First-principles data

cubic NdBa₂SbO₆ in Fm3̄m by DFT (r2SCAN) (remark: has imaginary modes; without LO-TO splitting) => highest phonon wavenumber at q = 0 (without LO–TO splitting) 764 cm^-1